## ordered Mg0.5Zn0.5O (P-4m2), (100) biaxial strain, ε = +2%
GW (G0W0@PBEsol) results
calculated band gap: 3.6 eV
measured: Mg0.5Zn0.5O (alloy): band gap 4.5 eV (film, metastable solid solution)

## Mg8SnGe3 (Pm-3m)
HSE06 results
calculated band gap: 0.2 eV